Compound	Symmetry	Theory	Result
Ca2Au2GaAl3	Cm	DFT-r2SCAN	conventional cell volume 317.8 Å³; number of formula units Z 2
CaSbAsO6	No. 162	DFT-PBEsol	conventional cell volume 226.7 Å³; number of atoms in the cell 18; volume per atom 12.59 Å³
ZnO	No. 131	SevenNet-0 (machine-learned potential)	conventional cell volume 49.03 Å³; number of atoms in the cell 4
Tl2Pu2Cl7	No. 65	r2SCAN+U	conventional cell volume 678.9 Å³; number of formula units Z 2